Computed values

diamond cubic silicon [Fd-3m], pair made of antimony at a substitutional site and a vacancy (SbSi–VSi) by hybrid DFT (HSE06) (remark: at or just beyond a band edge in HSE06) => (2+/+) thermodynamic transition level above the valence band edge -0.03 eV, (2+/+) thermodynamic transition level below the conduction band edge 1.18 eV
2H-molybdenum disulfide, pair made of a substitutional selenium impurity at the sulfur site and interstitial hydrogen (Se(S)–H(i)) by hybrid DFT (HSE06) => (+/0) thermodynamic transition level above the valence band edge 1.02 eV, (+/0) thermodynamic transition level below the conduction band edge 0.42 eV, (0/-) thermodynamic transition level above the valence band edge 1.16 eV, (0/-) thermodynamic transition level below the conduction band edge 0.28 eV
CaAlSiO4F [C2/c], substitutional nitrogen impurity at the oxygen site (NO), 8f site at (0.1, 0.21, 0.61) by r²SCAN with HSE06 band edges => (0/-) thermodynamic transition level above the valence band edge 2.94 eV, (0/-) thermodynamic transition level below the conduction band edge 4.33 eV
In6MoO12 [R-3], substitutional manganese impurity at the indium site (MnIn) by r²SCAN with HSE06 band edges (remark: further charges may be stable) => (2+/+) thermodynamic transition level above the valence band edge 1.28 eV, (2+/+) thermodynamic transition level below the conduction band edge 2.39 eV
In2GeSe [I-42d], indium vacancy defect (VIn) by r²SCAN+rVV10 with HSE06 band edges (remark: further charges may be stable) => (+/-) thermodynamic transition level above the valence band edge 0.37 eV, (+/-) thermodynamic transition level below the conduction band edge 0.12 eV
hafnon (hafnium silicate), pair made of a substitutional titanium impurity at the hafnium site and an oxygen vacancy defect (TiHf–VO) by PBE0 (remark: some electrons of Ti_Hf–v_O(-3) may be the host's own) => (2-/3-) thermodynamic transition level above the valence band edge 7.35 eV
a-La40O60, holes trapped by the film itself, site-to-site average by hybrid DFT (HSE06) (remark: this method failed its lab check; a learned potential made the glass) => (2+/+) thermodynamic transition level above the valence band edge 1.73 eV, (2+/+) thermodynamic transition level below the conduction band edge 3.03 eV, (+/0) thermodynamic transition level above the valence band edge 0.87 eV, (+/0) thermodynamic transition level below the conduction band edge 3.89 eV, (2+/0) thermodynamic transition level above the valence band edge 1.30 eV, (2+/0) thermodynamic transition level below the conduction band edge 3.46 eV
Sn(PF6)F [P1], fluorine vacancy defect (VF), 1a site at (0.54, 0.92, 0.87) by hybrid DFT (HSE06) (remark: further charges may be stable) => (+/-) thermodynamic transition level above the valence band edge 4.14 eV, (+/-) thermodynamic transition level below the conduction band edge 2.10 eV
MgCdZn2Se4 [I-42m], substitutional fluorine impurity at the selenium site (FSe) by r²SCAN+rVV10 with HSE06 band edges => (+/-) thermodynamic transition level above the valence band edge 1.93 eV, (+/-) thermodynamic transition level below the conduction band edge 0.50 eV
a-Ge33.33O66.67, substitutional lanthanum impurity at the germanium site (LaGe), site-to-site average by DFT (r2SCAN) (remark: the same calculation in HSE06 failed its lab check; a learned potential made the glass) => (0/-) thermodynamic transition level above the valence band edge 1.54 eV
Mo2Se3S [P3m1], sulfur antisite on the molybdenum site (SMo), 1a site at (0, 0, 0) by hybrid DFT (HSE06) (remark: further charges may be stable) => (0/-) thermodynamic transition level above the valence band edge 0.75 eV, (0/-) thermodynamic transition level below the conduction band edge 0.47 eV
YMgAlSe4 [Imma], substitutional zirconium impurity at the yttrium site (ZrY) by r²SCAN+rVV10 with HSE06 band edges => (+/0) thermodynamic transition level above the valence band edge 1.37 eV, (+/0) thermodynamic transition level below the conduction band edge 0.03 eV
TiGeO4 [Cmmm], interstitial O by r²SCAN with HSE06 band edges (remark: further charges may be stable) => (0/2-) thermodynamic transition level above the valence band edge 2.58 eV, (0/2-) thermodynamic transition level below the conduction band edge 0.32 eV
zinc-blende ZnSe, substitutional lithium impurity at the zinc site (LiZn) by DD-RSH-CAM (remark: further charges may be stable) => (+/-) thermodynamic transition level above the valence band edge 0.29 eV, (+/-) thermodynamic transition level below the conduction band edge 2.77 eV
La2SiO4Se [Pbcm], P on Si's site by r²SCAN with HSE06 band edges => (+/-) thermodynamic transition level above the valence band edge 2.41 eV, (+/-) thermodynamic transition level below the conduction band edge 1.34 eV
Mg2Al2Se5 [P-3m1], selenium antisite on the aluminum site (SeAl) by hybrid DFT (HSE06) => (-/3-) thermodynamic transition level above the valence band edge 1.61 eV, (-/3-) thermodynamic transition level below the conduction band edge 0.52 eV
Cd2GeSiAs4 [I-4], germanium vacancy defect (VGe) by r²SCAN+rVV10 with HSE06 band edges (remark: further charges may be stable) => (2+/0) thermodynamic transition level above the valence band edge 0.13 eV, (2+/0) thermodynamic transition level below the conduction band edge 0.88 eV, (0/3-) thermodynamic transition level above the valence band edge 0.92 eV, (0/3-) thermodynamic transition level below the conduction band edge 0.09 eV
monoclinic HfO2 [P21/c], Si on Hf's site next to Ta on Hf's site by DFT (r2SCAN) (remark: some electrons of Si_Hf–Ta_Hf(-2) may be the host's own) => (-/2-) thermodynamic transition level above the valence band edge 4.38 eV
indium gallium zinc oxide (ZnInGaO4) [R3m], substitutional silver impurity at the indium site (AgIn) by hybrid DFT (HSE06) => (-/2-) thermodynamic transition level above the valence band edge 2.70 eV, (-/2-) thermodynamic transition level below the conduction band edge 0.33 eV
pyrochlore lutetium stannate, substitutional nitrogen impurity at the oxygen site (NO), 48f site at (0.41, 0.12, 0.12) by hybrid DFT (HSE06) (remark: further charges may be stable) => (2+/0) thermodynamic transition level above the valence band edge 1.33 eV, (2+/0) thermodynamic transition level below the conduction band edge 3.08 eV, (0/-) thermodynamic transition level above the valence band edge 1.90 eV, (0/-) thermodynamic transition level below the conduction band edge 2.52 eV
chalcopyrite Ga2AsP, substitutional oxygen impurity at the phosphorus site (OP) by hybrid DFT (HSE06) => (+/0) thermodynamic transition level above the valence band edge 1.18 eV, (+/0) thermodynamic transition level below the conduction band edge 0.87 eV, (0/-) thermodynamic transition level above the valence band edge 1.56 eV, (0/-) thermodynamic transition level below the conduction band edge 0.50 eV
Li5TlO4 [P42/nmc], substitutional nitrogen impurity at the oxygen site (NO), Wyckoff site 8g, x = 0.25, y = 0.64, z = 0.02 by hybrid DFT (HSE06) => (+/0) thermodynamic transition level above the valence band edge 1.35 eV, (+/0) thermodynamic transition level below the conduction band edge 1.95 eV, (0/-) thermodynamic transition level above the valence band edge 2.57 eV, (0/-) thermodynamic transition level below the conduction band edge 0.73 eV
monoclinic ZrO2 [P21/c], Ru on Zr's site by hybrid DFT (HSE06) (remark: further charges may be stable) => (3+/2+) thermodynamic transition level above the valence band edge 0.01 eV, (3+/2+) thermodynamic transition level below the conduction band edge 5.25 eV, (2+/+) thermodynamic transition level above the valence band edge 0.45 eV, (2+/+) thermodynamic transition level below the conduction band edge 4.80 eV, (+/0) thermodynamic transition level above the valence band edge 2.24 eV, (+/0) thermodynamic transition level below the conduction band edge 3.02 eV
PdGeO4 [C2/m], palladium vacancy defect (VPd) by r²SCAN+rVV10 with HSE06 band edges => (2+/+) thermodynamic transition level above the valence band edge 0.32 eV, (2+/+) thermodynamic transition level below the conduction band edge 2.79 eV, (+/0) thermodynamic transition level above the valence band edge 1.19 eV, (+/0) thermodynamic transition level below the conduction band edge 1.92 eV, (0/-) thermodynamic transition level above the valence band edge 1.92 eV, (0/-) thermodynamic transition level below the conduction band edge 1.19 eV